Simulation summary

crystal	space group	system	functional	result
AlGaSe3	Cc	at 600 K	r2SCAN+rVV10	median mean free path of heat-carrying phonons 42 nm; median phonon group velocity (heat-carrying modes) 2.2 km s⁻¹; median relaxation time of heat-carrying phonons 18 ps
Fe8GaNb3	P3m1	-	DFT (r2SCAN)	G 81.4 GPa; Young's modulus E 209 GPa; transverse contraction ratio 0.28; mass density 8.22 g cm⁻³; K 160 GPa; universal elastic anisotropy index 0.15
Ti8C5	R-3m	(01-12) surface	DFT (r2SCAN)	fluorine adsorption energy calculated with the r²SCAN functional -2.744 eV
Ni5Te4	I4/m	-	DFT (r2SCAN)	average Ni Bader charge 0.09 e; average Te Bader charge -0.11 e
CuIn8La2	P4/mmm	-	DFT (r2SCAN)	plasma frequency 4.53 eV; rms band velocity at the Fermi level 6.97 ×10⁵ m/s; product of resistivity and mean free path 18.0 ×10⁻¹⁶ Ω m²; plasma frequency along the direction where it is lowest 3.68 eV; maximum Drude plasma frequency 4.91 eV; ρλ along the most favorable axis 15.9 ×10⁻¹⁶ Ω m²
Fe2Co2NiIrAl2	P-4m2	-	r2SCAN with spin–orbit coupling	total spin magnetisation (μ₀M_spin) 1.25 T
BaReH9	P63/mmc	electrons	r2SCAN with spin–orbit coupling	Seebeck coefficient at 900 K and a carrier concentration of 1e+18 cm⁻³ -709 μV/K; Seebeck coefficient at 900 K and a carrier concentration of 1e+19 cm⁻³ -511 μV/K; Seebeck coefficient at 900 K and a carrier concentration of 1e+20 cm⁻³ -317 μV/K; Seebeck coefficient at 900 K and a carrier concentration of 1e+21 cm⁻³ -147 μV/K
CrSi2V5	P-4m2	-	DFT (r2SCAN)	volume 12.6 Å3/atom